Computed values

r²SCAN+SOC gives Ru5Al (P-62m) a volume of the conventional unit cell of 81.66 Å³ and a number of formula units Z of 1.
r2SCAN gives orthorhombic Pd$_{3}$Rb$_{2}$Se$_{4}$ (Fmmm) a volume of the conventional unit cell (Z = 4) of 988.9 Å³ and a volume per atom of 27.47 Å³.
HSE06 predicts that ZnO (P63) has a volume of the conventional unit cell of 346.9 Å³, a number of formula units Z of 14 and a volume per atom of 12.39 Å³.
EAM (force field) gives orthorhombic AlCu$_{12}$Ti$_{3}$ (Fmm2) a volume of the conventional unit cell of 860.6 Å³, a number of atoms in the cell of 64 and a volume per atom of 13.45 Å³.
PBEsol gives tetragonal Se$_{3}$Te$_{5}$ (I4/mmm) a volume of the conventional unit cell (16 atoms) of 441.5 Å³.
PBE+D4 predicts that orthorhombic Mg$_{5}$S$_{6}$Zn (Cmmm) has a volume of the conventional unit cell (24 atoms) of 416.4 Å³.
LAK predicts that tetragonal N$_{2}$NiSn (I$\bar{4}$2d) has a volume of the conventional unit cell of 212.6 Å³ and a number of atoms in the cell of 16.
PBEsol gives monoclinic CaIn$_{2}$O$_{6}$Si (Cc) a volume of the conventional unit cell (40 atoms) of 519.9 Å³ and a volume per atom of 13.00 Å³.
r2SCAN predicts that trigonal AlNaTe$_{2}$ (P$\bar{3}$m1) has a volume of the conventional unit cell of 108.0 Å³ and a number of atoms in the cell of 4.
r2SCAN predicts that monoclinic Ba$_{3}$Cu$_{2}$Ga (P2$_{1}$/m) has a volume of the conventional unit cell (12 atoms) of 425.9 Å³.
PET-OMat-S (machine-learned potential) gives PbSnSSe (P4/mmm) a volume of the conventional unit cell of 110.5 Å³, a number of formula units Z of 1 and a volume per atom of 27.64 Å³.
HSEsol gives monoclinic Cd$_{2}$Rb$_{2}$SnTe$_{4}$ (C2/m) a volume of the conventional unit cell (Z = 2) of 635.8 Å³.
MACE-MPA-0 (machine-learned potential) gives ZrNiSi (P4/nmm) a volume of the conventional unit cell of 91.96 Å³, a number of atoms in the cell of 6 and a volume per atom of 15.33 Å³.
r²SCAN+rVV10 gives lambda-BNdO$_{3}$ a volume of the conventional unit cell of 232.0 Å³, a number of atoms in the cell of 20 and a volume per atom of 11.60 Å³.
HSE06 gives tetragonal In$_{2}$Te$_{8}$Zn$_{5}$ (I$\bar{4}$m2) a volume of the conventional unit cell (30 atoms) of 943.5 Å³ and a volume per atom of 31.45 Å³.
PBEsol predicts that rhombohedral Ba$_{2}$O$_{9}$Ru$_{3}$Sr (R$\bar{3}$m) has a volume of the conventional unit cell (hexagonal axes, 45 atoms) of 591.1 Å³.
PBEsol+D3 predicts that tetragonal BrCaClO$_{2}$Sr$_{2}$ (I4mm) has a volume of the conventional unit cell (Z = 2) of 284.1 Å³.
r2SCAN gives BaPb2SrO4 (Cmmm) a volume of the conventional unit cell (16 atoms) of 293.8 Å³ and a volume per atom of 18.36 Å³.
r²SCAN+rVV10+SOC predicts that Y2Si (I4/mcm) has a volume of the conventional unit cell of 306.0 Å³ and a number of formula units Z of 4.
PBEsol gives pyrite CuS$_{2}$ a volume of the conventional unit cell of 185.8 Å³ and a number of formula units Z of 4.
r²SCANh predicts that tetragonal Ag$_{4}$S$_{5}$Te (I4/m) has a volume of the conventional unit cell of 389.0 Å³, a number of formula units Z of 2 and a volume per atom of 19.45 Å³.
PBEsol gives monoclinic CsO$_{4}$Rb$_{3}$ (C2) a volume of the conventional unit cell of 362.7 Å³ and a number of formula units Z of 2.
r2SCAN predicts that orthorhombic Al$_{3}$PtRhRu (Amm2) has a volume of the conventional unit cell of 169.3 Å³ and a number of formula units Z of 2.
SevenNet-0 (machine-learned potential) gives Cs3Sn2PbI9 (P-3m1) a volume of the conventional unit cell of 757.4 Å³, a number of atoms in the cell of 15 and a volume per atom of 50.49 Å³.